Calculated properties

formula  symmetry  functional  result
Ti2Ni3CuGa2  P3m1  GGA-PBEsol  unit-cell volume 105.0 Å³; number of formula units Z 1
Ti3Sn5S12  Pm  r²SCAN+rVV10  unit cell volume (20 atoms) 441.4 Å³; volume per atom 22.07 Å³
TiZrMg₂O₆  Fm3̄m  SevenNet-l3i5 (machine-learned potential)  volume of the conventional unit cell 506.1 Å³; number of formula units Z 4
SnTiSr₂O₆  Fm3̄m  GGA-PBEsol  unit cell volume 503.5 Å³; number of formula units Z 4